With GGA-PBE, we obtain for IrPt3 (P4/mmm) a cell volume V (4 atoms) of 61.33 Å³. With optB86b-vdW, we obtain for Al2WMo (Fm-3m) a cell volume (16 atoms) of 241.9 Å³. With PET-OMat-S+D3(BJ) (machine-learned potential), we obtain for C2H16Ga9N (P21) a volume of the unit cell of 781.3 Å³ and a number of atoms in the cell of 56. Calculations on SrCaZnSi3 (Fmmm) with r²SCAN yield a unit cell volume of 1053 Å³ and a number of atoms in the cell of 48. With GGA-PBEsol, we obtain for Hf2VSn (P4/mmm) a cell volume V of 76.07 Å³ and a number of formula units Z of 1. Calculations on Li5Ni2CrO4F4 (C2/m) with r2SCAN+U yield a cell volume (Z = 2) of 275.2 Å³. With HSE, we obtain for wurtz-kesterite Ag2ZnSiS4 a unit-cell volume (Z = 2) of 338.7 Å³ and a volume per atom of 21.17 Å³. With r²SCAN, we obtain for ordered Ga1.5In0.5S3 (R3) a unit-cell volume (hexagonal axes, 30 atoms) of 575.6 Å³ and a volume per atom of 19.19 Å³. Calculations on LiSbO3 (C2/m) with r²SCAN yield a cell volume V of 232.0 Å³ and a number of atoms in the cell of 20. With BEEF-vdW, we obtain for In3Ga2P3As2 (Imm2) a unit cell volume (20 atoms) of 513.0 Å³. Calculations on Cs2KCu2F7 (I4/mmm) with r2SCAN+U yield a unit cell volume (24 atoms) of 393.6 Å³. With PET-MAD-S 1.6 (machine-learned potential), we obtain for Fr2PdH6 (Fm-3m) a cell volume V (36 atoms) of 851.7 Å³. Calculations on Rb2RuTa3O12 (R-3m) with r²SCAN yield a conventional cell volume (hexagonal axes) of 837.0 Å³ and a number of formula units Z of 3. Calculations on silver subfluoride (Ag2F) (P-3m1) with SevenNet-0 (machine-learned potential) yield a unit cell volume of 46.79 Å³, a number of atoms in the cell of 3 and a volume per atom of 15.60 Å³. With r²SCAN, we obtain for Sr2Ag2Ge (C2/c) a volume of the conventional unit cell of 515.9 Å³, a number of formula units Z of 4 and a volume per atom of 25.80 Å³. With r²SCAN, we obtain for SrCaTi2O6 (I-42m) a unit-cell volume (20 atoms) of 232.3 Å³. Calculations on Mg2WRh3 (P4/mmm) with WC yield a cell volume (6 atoms) of 88.68 Å³. Calculations on CsHgAs (P63/mmc) with HSEsol yield a volume of the unit cell of 203.8 Å³ and a number of atoms in the cell of 6. Calculations on CaTl2Sn (P4/mmm) with AM05 yield a conventional cell volume (Z = 1) of 109.2 Å³. Calculations on YZrSbO6 (P-31c) with r²SCAN yield a unit cell volume (Z = 2) of 239.4 Å³ and a volume per atom of 13.30 Å³. Calculations on Ca7B2 (P4/mmm) with r²SCAN yield a cell volume (54 atoms) of 1870 Å³ and a volume per atom of 34.63 Å³. Calculations on In4SbP3 (Pm-3m) with SCAN+rVV10 yield a volume of the unit cell of 179.5 Å³ and a number of formula units Z of 1. With OFR2, we obtain for Fr2LuAgI2Br4 (I4/mmm) a conventional cell volume (Z = 2) of 728.1 Å³. Calculations on Mg(H2PO4)2·4H2O (P-1) with r2SCAN+rVV10 yield a cell volume V of 460.1 Å³ and a number of atoms in the cell of 54. With r²SCAN, we obtain for L10 MnPt a unit cell volume (2 atoms) of 30.10 Å³. Calculations on PtCu (C2/m) with MEAM (force field) yield a conventional cell volume (8 atoms) of 108.9 Å³. Calculations on K2SiH6 (Fm-3m) with r²SCAN yield a conventional cell volume of 466.5 Å³ and a number of formula units Z of 4. Calculations on Mo3Pd2 (I4/mmm) with PET-OMAD-S (machine-learned potential) yield a cell volume of 148.3 Å³ and a number of atoms in the cell of 10. Calculations on Mn2Fe4CoNi5 (Pmm2) with PET-OMat-S (machine-learned potential) yield a volume of the conventional unit cell of 133.0 Å³, a number of formula units Z of 1 and a volume per atom of 11.08 Å³. Calculations on Ti2Ge3Si (Pmma) with r²SCAN yield a unit cell volume of 187.4 Å³ and a number of formula units Z of 2. Calculations on ZrTaPt4 (C2/m) with r²SCAN yield a unit cell volume (Z = 2) of 201.7 Å³. Calculations on Zr4Al3C6 (P63/mmc) with r²SCAN yield a cell volume (Z = 2) of 320.8 Å³.